Simulation summary

La4N2TeSe2 (C2/m) by r²SCAN+rVV10 -> shear modulus 25.1 GPa, Young's modulus 63.1 GPa, Poisson ratio 0.26, density 5.66 g/cm³, hydrostatic bulk modulus 37.9 GPa, universal anisotropy index 1.3
LaPt (Cmcm) by HSEsol -> volume 24.6 Å³/atom
CsCdBr3 (P63/mmc), holes by HSE06 + spin-orbit coupling -> highest power factor over relaxation time (300 K) 14 ×10¹⁰ W/(m K² s), highest power factor over relaxation time (600 K) 25 ×10¹⁰ W/(m K² s), highest power factor over relaxation time (900 K) 30 ×10¹⁰ W/(m K² s)
cadmium diarsenide (CdAs$_{2}$) (I4$_{1}$22) by r²SCAN+rVV10 -> rms displacement along one axis at 0 K (Cd) 0.047 Å, rms displacement along one axis at 0 K (As) 0.043 Å